Q: What does r2SCAN with HSE06 band edges give for an O atom occupying an As lattice site (O(As)) in loellingite FeAs2?
A: The zero-phonon line for hole capture in charge state 0 is 0.92 eV, the reorganisation energy λ for hole capture by a centre of charge 0 is 0.20 eV, the average phonon energy for hole capture in charge state 0 is 37 meV, the lower bound on the HR factor for hole capture at charge 0 is 5.5, the classical NMP hole-capture barrier (initial charge state 0) is 0.63 eV and the emission peak energy for radiative hole capture in charge state 0 is 0.71 eV.

Q: What does r2SCAN+U give for AgHfVO5 (space group P-3, #147) (spin-restricted)?
A: The density ρ is 5.28 g/cm^3.

Task: estimate the DFT-r2SCAN result for SrNi2P4 (space group Fddd).
Answer: mean on-site interatomic force constant (IFC) for Sr 71 N/m, mean on-site interatomic force constant (IFC) for Ni 149 N/m and mean on-site interatomic force constant (IFC) for P 184 N/m

Task: estimate the TASK result for Li2CdSnTeSe3 (space group Cm, #8).
Answer: theoretical energy gap 2.06 eV